Simulation summary

1. Tl2SiCl6 in P63mc: r2SCAN+rVV10 unit cell volume 440.6 Å³, number of formula units Z 2
2. KHg2GaSe4 in I-4: MACE-MPA-0 (machine-learned potential) conventional cell volume (Z = 2) 511.8 Å³
3. Ti4CuC2Sb in P-6m2: r2SCAN meta-GGA volume of the unit cell (Z = 1) 111.0 Å³, volume per atom 13.87 Å³
4. Cd6SSe2Te3 in C2/m: DFT (PBEsol) cell volume (Z = 2) 583.0 Å³
5. strontium hafnate (SrHfO3) in R-3c: PBE0 cell volume V (hexagonal axes, 30 atoms) 411.0 Å³
6. CaZrPb2O6 in F-43m: SevenNet-l3i5 (machine-learned potential) cell volume 603.2 Å³, number of atoms in the cell 40, volume per atom 15.08 Å³
7. bismuthinite (bismuth(III) sulfide): r2SCAN+rVV10 unit cell volume 536.4 Å³, number of formula units Z 4
8. Zn4Se3S in P-43m: PET-OMat-S+D3(BJ) (machine-learned potential) unit cell volume 174.7 Å³, number of formula units Z 1
9. lithium metagermanate (Li2GeO3) in C2/c: HSE06 hybrid DFT conventional cell volume 401.3 Å³, number of atoms in the cell 48
10. MgFeF4 in Cmmm: DFT (PBE) unit-cell volume 145.8 Å³, number of formula units Z 2
11. NaZnAl2N3 in Pbca: r2SCAN+rVV10 unit cell volume 639.0 Å³, number of formula units Z 8, volume per atom 11.41 Å³
12. Li3B5O9 in P2_12_12_1: r2SCAN meta-GGA volume of the conventional unit cell 614.0 Å³, number of formula units Z 4
13. beryllium silicon nitride (BeSiN2) in I-42d: rMS-RPBEl cell volume V (32 atoms) 282.3 Å³
14. Hf2MoPt in P4/mmm: r2SCAN meta-GGA unit cell volume 72.08 Å³, number of atoms in the cell 4
15. CsLi4AlAs2S in Ibam: r2SCAN+rVV10 unit cell volume (72 atoms) 1478 Å³
16. orthorhombic perovskite gadolinium orthogallate: r2SCAN meta-GGA cell volume V 225.2 Å³, number of formula units Z 4